crystal & case & theory & remark & result \\
\hline
zinc-blende indium monophosphide & vacancy-assisted diffusion of substitutional As on P sites, singly positive & HSE06 & - & 3D migration barrier 2.49 eV; highest transition state energy for dopant hopping 2.21 eV \\
Ga2O3 & Mo migration by the interstitial mechanism, β-phase, charge +2, unpaired electrons: 2 & RPA+ on HSE06's orbitals & In r2SCAN a form with the displaced host atom further from the guest, or the host further rearranged, lies up to 0.3 eV below the lowest compact form; this method missed its lab check & energy barrier to migration along [0 1 0] 1.28 eV \\